Calculated properties

Q: What does BEEF-vdW give for Mg4PtCuGe2 in #187?
A: The unit cell volume is 146.9 Å³ and the number of atoms in the cell is 8.